DFT results

KSrP (Pnma) by r²SCAN+rVV10 → mean Bader charge on potassium atoms 0.72 e, mean Bader charge on strontium atoms 1.36 e, mean Bader charge on phosphorus atoms -2.08 e
Ta3NbN4 (Imm2), (100) surface, 7.3 Å film by PBEsol → mean NN distance 2.131 Å, slab thickness d between the centres of the outermost atoms 5.703 Å, shortest nearest-neighbor distance 2.041 Å